Computed values

r2SCAN+rVV10 with HSE06 band edges run on orthorhombic zinc orthostannate (100) [spinel (110)]/cubic gallium nitride (110) junction finished: VBO (film relative to the substrate) = -0.356 eV, CBO (film relative to the substrate) = -0.544 eV
r2SCAN+rVV10 with HSE06 band edges run on triclinic HZO(001) [baddeleyite (001)]/tetragonal CuBS2(101) junction finished: VBO (film relative to the substrate) = -2.36 eV, CBO (film relative to the substrate) = 0.27 eV
r2SCAN+rVV10 with HSE06 band edges run on cubic magnesium aluminate (111)/orthorhombic tantalum(V) nitride (110) junction finished: VBO (film relative to the substrate) = -1.83 eV, CBO (film relative to the substrate) = 3.21 eV
r2SCAN+rVV10 with HSE06 band edges run on cubic calcium sulfide (100)/cubic barium magnesium tungstate (100) junction finished: VBO (film relative to the substrate) = 2.02 eV, CBO (film relative to the substrate) = 1.13 eV
r2SCAN+rVV10 with HSE06 band edges run on cubic hafnium oxide (110)/orthorhombic Sr3GeO(100) junction finished: VBO (film relative to the substrate) = -4.45 eV, CBO (film relative to the substrate) = 0.328 eV
r2SCAN+rVV10 with HSE06 band edges run on Ia-3 Gd2O3(110) on Fm-3m Li2Se(110) (remark: 4f levels left out) finished: VBO (film relative to the substrate) = -1.73 eV, CBO (film relative to the substrate) = -0.02 eV
r2SCAN+rVV10 with HSE06 band edges run on hexagonal Sr3GaN3(0001)/cubic gallium phosphide (111)B junction finished: VBO (film relative to the substrate) = -0.67 eV, CBO (film relative to the substrate) = -1.47 eV
r2SCAN+rVV10 run on tetragonal cadmium tin phosphide (100)/cubic beryllium telluride (100) junction, fit 2 (remark: not checked against measurements) finished: VBO (film relative to the substrate) = -0.52 eV, CBO (film relative to the substrate) = -1.72 eV
r2SCAN+rVV10 with HSE06 band edges run on orthorhombic osmium diphosphide (101)/cubic potassium fluoride (100) junction finished: VBO (film relative to the substrate) = 3.86 eV, CBO (film relative to the substrate) = -3.16 eV
r2SCAN+rVV10 with HSE06 band edges run on cubic strontium titanate (100)/cubic copper vanadium selenide (100) junction finished: VBO (film relative to the substrate) = -0.529 eV, CBO (film relative to the substrate) = 1.11 eV
r2SCAN+rVV10 with HSE06 band edges run on C2/c Bi2Ti4O11(201) on Fm-3m GeTe(110) finished: VBO (film relative to the substrate) = -3.39 eV, CBO (film relative to the substrate) = -0.11 eV
r2SCAN+rVV10 with HSE06 band edges run on hexagonal cadmium sulfide (11-20)/orthorhombic Sr2SnS4(010) junction finished: VBO (film relative to the substrate) = 0.188 eV, CBO (film relative to the substrate) = -1.21 eV
r2SCAN+rVV10 with HSE06 band edges run on cubic cesium hexafluorogermanate (111)/monoclinic vanadium pentoxide (001) junction finished: VBO (film relative to the substrate) = 0.267 eV, CBO (film relative to the substrate) = 6.23 eV
r2SCAN+rVV10 with HSE06 band edges run on cubic lead sulfide (100)/tetragonal AlInAs2(100) [zincblende (110)] junction, fit 4 finished: VBO (film relative to the substrate) = -0.401 eV, CBO (film relative to the substrate) = -1.36 eV
r2SCAN+rVV10 with HSE06 band edges run on hexagonal molybdenum diselenide (0001)/tetragonal scandium phosphate (100) junction finished: VBO (film relative to the substrate) = 3.59 eV, CBO (film relative to the substrate) = -1.72 eV
r2SCAN+rVV10 with HSE06 band edges run on rhombohedral lanthanum aluminate (10-14)/cubic lanthanum hafnate (110) junction finished: VBO (film relative to the substrate) = -0.15 eV, CBO (film relative to the substrate) = -0.81 eV
r2SCAN+rVV10 with HSE06 band edges run on orthorhombic NdRhO3(001)/trigonal erbium oxyselenide (01-11) junction (remark: 4f levels left out) finished: VBO (film relative to the substrate) = -0.88 eV, CBO (film relative to the substrate) = -1.60 eV
r2SCAN+rVV10 with HSE06 band edges run on I4/mmm SnF4(001) on R3m MoS2(0001) finished: VBO (film relative to the substrate) = -5.68 eV, CBO (film relative to the substrate) = -1.55 eV
r2SCAN+rVV10 with HSE06 band edges run on trigonal silica(10-10)/orthorhombic disilicon dinitride oxide (100) junction, fit 2 finished: VBO (film relative to the substrate) = -1.59 eV, CBO (film relative to the substrate) = -0.380 eV
r2SCAN+rVV10 with HSE06 band edges run on tetragonal strontium hydride bromide (001)/monoclinic lithium orthotantalate (001) junction finished: VBO (film relative to the substrate) = 1.59 eV, CBO (film relative to the substrate) = 0.211 eV
r2SCAN+rVV10 with HSE06 band edges run on rhombohedral zinc metatitanate (0001)/hexagonal tungsten diselenide (0001) junction finished: VBO (film relative to the substrate) = -1.68 eV, CBO (film relative to the substrate) = 1.67 eV
r2SCAN+rVV10 with HSE06 band edges run on trigonal magnesium antimonide (0001)/trigonal palladium thiophosphate (0001) junction finished: VBO (film relative to the substrate) = 2.33 eV, CBO (film relative to the substrate) = 0.325 eV
r2SCAN+rVV10 with HSE06 band edges run on C2/c BiO2(100) on C2/c Y2MoO6(100) finished: VBO (film relative to the substrate) = -0.45 eV, CBO (film relative to the substrate) = -1.47 eV
r2SCAN+rVV10 with HSE06 band edges run on cubic sodium bromide (100)/tetragonal copper cadmium germanium selenide (001) junction finished: VBO (film relative to the substrate) = -2.04 eV, CBO (film relative to the substrate) = 2.47 eV